| formula | symmetry | functional | remark | result |
|---|---|---|---|---|
| Bi2Se2S | Pnma | r2SCAN+rVV10 | - | shortest Bi–S bond length 2.70 angstrom; shortest Bi–Se bond length 2.72 angstrom |
| Ga0.625In0.375Sb–aluminum antimonide heterointerface, strained to In0.3125Al0.6875Sb (001) | - | HSE06 with spin–orbit coupling | - | conduction band lineup (AlSb measured from Ga0.625In0.375Sb) 0.679 eV; valence band lineup (Ga0.625In0.375Sb measured from AlSb) 0.415 eV; computed band gap Eg of Ga0.625In0.375Sb 0.231 eV; computed band gap Eg of AlSb 1.325 eV |
| Ba4CaB3N6 | Im-3m | r²SCAN | - | shear modulus G 26.1 GPa; E 70.4 GPa; Poisson's coefficient ν 0.35; density ρ 4.76 g/cm^3; incompressibility K 76.3 GPa; universal anisotropy index A^U 0.52 |
| Mg5SeS4 | I4/mmm | r²SCAN | - | ωLO,max 406 cm^-1 |
| K2GdP2S7 | C2 | r2SCAN+rVV10 | - | V/N 25.9 Å³ per atom |
| NH4CaCl3 | Pmc21 | r²SCAN | - | zz component of the Ca electric-field-gradient tensor in its principal axis system 0.61 ×10²¹ V/m²; quadrupole asymmetry parameter for calcium 0.13; modulus of the calcium nuclear quadrupole coupling e²Qq/h 0.604 MHz; highest pure quadrupole resonance frequency of calcium 0.129 MHz; zz component of the N electric-field-gradient tensor in its principal axis system -0.22 ×10²¹ V/m²; quadrupole asymmetry parameter for nitrogen 0.98 |
| FrTl4Cl5 | Immm | r2SCAN+rVV10 | - | electron effective mass along b 0.45 m_e; electron effective mass along [100] 0.47 m_e; me* along c 0.61 m_e |
| Fe3Rh12Pt | P4/mmm | r²SCAN | - | PDOS(EF) of iron 3d orbitals per eV per atom of Fe 0.44; PDOS(EF) of rhodium 4d orbitals per eV per atom of Rh 1.02; PDOS(EF) of platinum 5d orbitals per eV per atom of Pt 1.33 |
| MgGa12 | Im-3 | r²SCAN | - | plasma frequency ωp 8.90 eV; root-mean-square Fermi velocity 12.5 ×10⁵ m/s; resistivity–mean free path product (ρλ) 8.06 ×10⁻¹⁶ Ω m² |
| HfRh3 deposited on aluminum phosphide (001) | - | r2SCAN with HSE06 band edges | this method failed its lab check | φBn 0.73 eV; φBp 1.53 eV |
| Y5Sn3Se | P63/mcm | r²SCAN | - | density of states at the Fermi level 0.52 per eV per atom |
| Sn7MoO16 | C2 | PBEsol | - | bulk modulus B 176 GPa |
| LiVHP3O10 | P2/c | r2SCAN+U | - | E above hull 46 meV/atom; density ρ 2.42 g/cm^3 |
| Hf5ZrRu6 | Cmmm | r²SCAN | - | R at λ = 450 nm 46 %; R at λ = 550 nm 50 %; R at λ = 633 nm 53 %; R at λ = 650 nm 54 % |
| Sr6MgAu | Amm2 | r²SCAN | - | zz component of the Mg electric-field-gradient tensor in its principal axis system 1.20 ×10²¹ V/m²; modulus of the magnesium nuclear quadrupole coupling e²Qq/h 5.79 MHz; highest pure quadrupole resonance frequency of magnesium 1.73 MHz |
| Ca4Zn2As2BiSb | Cm | PBEsol+D3 | - | harmonic average of the effective mass of holes over crystal directions 0.226 m_e |